chalcopyrite CuBSe2 (I-42d), interstitial Cu by r²SCAN with HSE06 band edges => unpaired electrons (charge +1) 0.00, unpaired electrons (charge -1) 0.00, unpaired electrons (charge -2) 1
Na2MgSi5O12 (P2/c), Al on Mg's site by r²SCAN with HSE06 band edges (remark: further charges may be stable) => unpaired electrons (charge +1) 0.00, unpaired electrons (charge 0) 1
ordered BeTe0.5Se0.5 (I-42d), missing Se atom (VSe) by r²SCAN with HSE06 band edges => unpaired electrons (charge +2) 0.00, unpaired electrons (charge +1) 1, unpaired electrons (charge 0) 0.00, unpaired electrons (charge -2) 0.00
pyrochlore thulium titanate, missing Ti atom (VTi) by r²SCAN with HSE06 band edges => unpaired electrons (charge +4) 0.00, unpaired electrons (charge +3) 1, unpaired electrons (charge +2) 0.00, unpaired electrons (charge +1) 1, unpaired electrons (charge 0) 0.00, unpaired electrons (charge -4) 0.00
rubidium cadmium chloride (RbCdCl3) (Pnma), Mn on the Cd site (MnCd) by r²SCAN+rVV10 with HSE06 band edges => unpaired electrons (charge +2) 3, unpaired electrons (charge +1) 4, unpaired electrons (charge 0) 5
AuAlSe2 (Ibam), interstitial Al by r²SCAN+rVV10 with HSE06 band edges => unpaired electrons (charge +2) 1, unpaired electrons (charge +1) 0.00, unpaired electrons (charge 0) 1, unpaired electrons (charge -1) 0.00, unpaired electrons (charge -2) 1
fergusonite yttrium tantalate (C2/c), N on the O site (NO), site 8f at 0.24 0.47 0.21 by r²SCAN with HSE06 band edges => unpaired electrons (charge +3) 0.00, unpaired electrons (charge +2) 1, unpaired electrons (charge +1) 0.00, unpaired electrons (charge 0) 1, unpaired electrons (charge -1) 0.00
MgO (Fm-3m), In on Mg's site by r²SCAN with HSE06 band edges (remark: further charges may be stable) => unpaired electrons (charge +1) 0.00, unpaired electrons (charge 0) 1
ordered SiSe1.5S0.5 (Cm), missing Se atom (VSe), site 2a at 0.12 0 0.35 by r²SCAN+rVV10 with HSE06 band edges => unpaired electrons (charge 0) 0.00, unpaired electrons (charge -1) 1
K3NbSe4 (Pnma), As on the Se site (AsSe), site 4c at 0.48 0.25 0.08 by r²SCAN+rVV10 with HSE06 band edges (remark: further charges may be stable) => unpaired electrons (charge 0) 1, unpaired electrons (charge -1) 0.00
Mg6SeS5 (C2/m), Cr on the Mg site (CrMg), site 4i at 0.26 0 0.75 by r²SCAN with HSE06 band edges => unpaired electrons (charge +1) 3, unpaired electrons (charge 0) 4, unpaired electrons (charge -1) 5
Ga2Al2As2O9 (Pbam), vanadium on the As site by r²SCAN with HSE06 band edges => unpaired electrons (charge +2) 0.00, unpaired electrons (charge +1) 1, unpaired electrons (charge 0) 2, unpaired electrons (charge -1) 1
TaI2Cl2 (Immm), missing Cl atom (VCl) by r²SCAN+rVV10 with HSE06 band edges => unpaired electrons (charge +1) 0.00, unpaired electrons (charge 0) 1
C (Fd-3m), interstitial Ru by r²SCAN with HSE06 band edges => unpaired electrons (charge 0) 0.00
SrAs2O6 (P-31m), As vacancy by r²SCAN with HSE06 band edges => unpaired electrons (charge -4) 1, unpaired electrons (charge -5) 0.00
molybdenite (molybdenum disulphide) (P63/mmc), interstitial Mg atom (Mg_{i}) by r²SCAN+rVV10 with HSE06 band edges (remark: further charges may be stable) => unpaired electrons (charge +2) 0.00, unpaired electrons (charge +1) 1, unpaired electrons (charge 0) 0.00
Cu2WO4 (P-1), Ta on W's site, site 2i at 0.49 0.07 0.82 by r²SCAN with HSE06 band edges (remark: further charges may be stable) => unpaired electrons (charge 0) 1, unpaired electrons (charge -1) 0.00
SrY2Si3O10 (P-1), O vacancy, site 2i at 0.03 0.71 0.04 by r²SCAN with HSE06 band edges => unpaired electrons (charge +2) 0.00, unpaired electrons (charge 0) 0.00, unpaired electrons (charge -1) 1, unpaired electrons (charge -2) 0.00
SrCa3Hf4O12 (Pm), Ca vacancy, site 1b at 0.5 0.5 0.41 by r²SCAN with HSE06 band edges => unpaired electrons (charge +4) 0.00, unpaired electrons (charge +2) 0.00, unpaired electrons (charge -1) 1, unpaired electrons (charge -2) 0.00
Tb3ONSe2 (C2/m), C on the O site (CO) by r²SCAN with HSE06 band edges (remark: further charges may be stable) => unpaired electrons (charge +4) 0.00, unpaired electrons (charge 0) 2, unpaired electrons (charge -1) 1, unpaired electrons (charge -2) 0.00
chalcopyrite silver aluminium telluride, Mn on the Al site (MnAl) by r²SCAN+rVV10 with HSE06 band edges (remark: further charges may be stable) => unpaired electrons (charge 0) 4, unpaired electrons (charge -1) 5
barium magnesium carbonate (BaMg(CO3)2) (R-3), Al on the Mg site (AlMg) by r²SCAN with HSE06 band edges (remark: further charges may be stable) => unpaired electrons (charge +1) 0.00, unpaired electrons (charge 0) 1
Zn2Si2SbAs3 (C2), missing Zn atom (VZn) by r²SCAN with HSE06 band edges => unpaired electrons (charge -1) 1, unpaired electrons (charge -2) 0.00
CaAl4S7 (Pmn21), Mg on the Al site (MgAl), site 4b at 0.25 0.84 0.73 by r²SCAN with HSE06 band edges => unpaired electrons (charge +1) 0.00, unpaired electrons (charge 0) 1, unpaired electrons (charge -1) 0.00
monoclinic GaAlO3 (C2/m), Ga vacancy by r²SCAN with HSE06 band edges => unpaired electrons (charge +2) 1, unpaired electrons (charge +1) 2, unpaired electrons (charge 0) 3, unpaired electrons (charge -2) 1, unpaired electrons (charge -3) 0.00
ordered Cd0.25Zn0.75O (Pmn21), missing Cd atom (VCd) by r²SCAN with HSE06 band edges => unpaired electrons (charge -1) 1, unpaired electrons (charge -2) 0.00
titanite-type CaAlTaO5, F on the O site (FO), site 4e at 0 0.07 0.25 by r²SCAN with HSE06 band edges (remark: further charges may be stable) => unpaired electrons (charge +1) 0.00, unpaired electrons (charge 0) 1
BaThBr6 (Pmma), Y on the Th site (YTh) by r²SCAN+rVV10 with HSE06 band edges (remark: further charges may be stable) => unpaired electrons (charge 0) 1, unpaired electrons (charge -1) 0.00
Ag2GaBO4 (I-4), Mg on the Ga site (MgGa) by r²SCAN with HSE06 band edges (remark: further charges may be stable) => unpaired electrons (charge 0) 1, unpaired electrons (charge -1) 0.00
SrNH (Pnma), H vacancy by r²SCAN with HSE06 band edges => unpaired electrons (charge 0) 1, unpaired electrons (charge -1) 0.00
Ga2TeSe4 (I4/m), As on the Se site (AsSe) by r²SCAN+rVV10 with HSE06 band edges => unpaired electrons (charge +1) 0.00, unpaired electrons (charge 0) 1, unpaired electrons (charge -1) 0.00
thorium nitride bromide (ThNBr) (P4/nmm), Br self-interstitial (Br_{i}) by r²SCAN+rVV10 with HSE06 band edges => unpaired electrons (charge +1) 0.00, unpaired electrons (charge 0) 1, unpaired electrons (charge -1) 0.00